r2SCAN+U predicts that CrV2O6 (space group C2) has a cell volume of 463.0 Å³ and a number of formula units Z of 4.

GFN1-xTB (tight binding) predicts that NbWS₂Se₂ (space group Cm) has a cell volume of 201.4 Å³ and a number of atoms in the cell of 12.

DFT-LDA gives vacancy-ordered double perovskite Cs₂SnBr₆ (space group Fm3̄m) a cell volume of 1148 Å³ and a number of formula units Z of 4.

r2SCAN meta-GGA predicts that Mg₃Zr₅C (space group P6₃/mcm) has a cell volume of 370.4 Å³ and a number of formula units Z of 2.